Within r2SCAN+U, BaAg2CuV2O8 [#2] is found to have a nearest neighbours (V–O) of 1.68 Å, a nearest neighbours (Cu–O) of 1.94 Å, a nearest neighbours (Ag–O) of 2.31 Å and a nearest neighbours (Ba–O) of 2.70 Å. Within DFT (r2SCAN), Sc4PtAl3 [#123] is found to have a nearest neighbours (Sc–Pt) of 2.84 Å and a nearest neighbours (Sc–Al) of 2.92 Å. KBi(NH3) [#8] was studied in DFT (r2SCAN), where its nearest neighbours (N–H) equals 1.02 Å, its nearest neighbours (K–N) equals 2.97 Å and its nearest neighbours (Bi–Bi) equals 3.05 Å. C18H16O6 [#2] was studied in r2SCAN+rVV10, where its nearest neighbours (C–H) equals 1.08 Å, its nearest neighbours (C–O) equals 1.23 Å and its nearest neighbours (C–C) equals 1.38 Å. Within DFT (r2SCAN), CaIn12Sn6 [#148] is found to have a nearest neighbours (In–Sn) of 3.00 Å, a nearest neighbours (In–In) of 3.02 Å and a nearest neighbours (Ca–Sn) of 3.23 Å. Rb2PaUS6 [Fm-3m] was studied in r2SCAN+rVV10, where its nearest neighbours (U–S) equals 2.60 Å, its nearest neighbours (Pa–S) equals 2.62 Å and its nearest neighbours (Rb–S) equals 3.69 Å. Within r2SCAN+rVV10, GeSeBr2 [#52] is found to have a nearest neighbours (Ge–Br) of 2.30 Å and a nearest neighbours (Ge–Se) of 2.36 Å. Within DFT (r2SCAN), ordered Ta0.25Nb0.75Mn [#123] is found to have a nearest neighbours (Nb–Mn) of 2.64 Å and a nearest neighbours (Ta–Mn) of 2.64 Å. Within r2SCAN+rVV10, C12H9BrClN3O4 [#2] is found to have a nearest neighbours (C–Cl) of 1.73 Å and a nearest neighbours (C–Br) of 1.88 Å. CaPdAgZn [#160] was studied in DFT (r2SCAN), where its nearest neighbours (Pd–Zn) equals 2.58 Å, its nearest neighbours (Ag–Zn) equals 2.70 Å and its nearest neighbours (Ca–Pd) equals 2.97 Å. Rh6AuZn5 [Immm] was studied in DFT (r2SCAN), where its nearest neighbours (Rh–Zn) equals 2.56 Å and its nearest neighbours (Rh–Au) equals 2.68 Å. phosphorus sesquisulfide (P4S3) [#62] was studied in r2SCAN+rVV10, where its nearest neighbours (P–S) equals 2.10 Å.